When WMo3 (space group P4/mmm) is calculated with r2SCAN meta-GGA, the 11 component of the elastic stiffness tensor in Voigt notation is 511 GPa, the 12 component of the elastic stiffness tensor in Voigt notation is 175 GPa, the 13 component of the elastic stiffness tensor in Voigt notation is 171 GPa, the 33 component of the elastic stiffness tensor in Voigt notation is 514 GPa, the 44 component of the elastic stiffness tensor in Voigt notation is 115 GPa and the 66 component of the elastic stiffness tensor in Voigt notation is 116 GPa.
When Y<sub>2</sub>Ga<sub>4</sub>Al<sub>3</sub> (space group Cmce) is calculated with r2SCAN meta-GGA, the 11 component of the elastic stiffness tensor in Voigt notation is 155 GPa, the 12 component of the elastic stiffness tensor in Voigt notation is 49.0 GPa, the 13 component of the elastic stiffness tensor in Voigt notation is 40.9 GPa, the 22 component of the elastic stiffness tensor in Voigt notation is 151 GPa, the 23 component of the elastic stiffness tensor in Voigt notation is 44.5 GPa and the 33 component of the elastic stiffness tensor in Voigt notation is 163 GPa.